Task: estimate the PBEsol+DMFT result for Ti₂MoS₄Se₂ (Cm).
Answer: Sommerfeld coefficient γ 15.849 mJ/(mol K²)